Crystal & Space group & Functional & Result \\
\hline
Hf7Se12S2 & P-3 & r²SCAN+rVV10 & unit cell volume (21 atoms) 514.9 Å³; volume per atom 24.52 Å³ \\
Ba$_3$Pd$_2$Cd$_2$ & Immm & PET-OMat-S (machine-learned potential) & unit cell volume 471.1 Å³; number of atoms in the cell 14 \\
K2FeGaF7 & Imma & PBE+U & unit cell volume (Z = 4) 669.7 Å³ \\
LaGdRh$_2$Sn$_4$ & Amm2 & r²SCAN & unit cell volume 389.0 Å³; number of atoms in the cell 16 \\
LiCa3OsO6 & R-3c & SCAN & unit cell volume (hexagonal axes) 790.7 Å³; number of formula units Z 6; volume per atom 11.98 Å³ \\
VCr$_2$CAs & Cmcm & r²SCAN & unit cell volume (20 atoms) 243.0 Å³ \\
LaLuO$_2$Te & I4mm & HSE & unit cell volume (10 atoms) 202.3 Å³ \\
BaGa$_2$Se$_4$ & Cccm & r²SCAN & unit cell volume 823.5 Å³; number of formula units Z 4; volume per atom 29.41 Å³ \\
MnFe5Pd2 & Pmmm & GGA-PBEsol & unit cell volume (8 atoms) 100.5 Å³ \\
In3GaAs3Sb & Pm & PET-MAD-S 1.6 (machine-learned potential) & unit cell volume (8 atoms) 228.4 Å³ \\
spinel SnGe$_2$N$_4$ & - & PET-MAD-S 1.6 (machine-learned potential) & unit cell volume (Z = 8) 613.4 Å³; volume per atom 10.95 Å³ \\
rock-salt PbSe & - & PET-OMat-S (machine-learned potential) & unit cell volume (Z = 4) 240.3 Å³ \\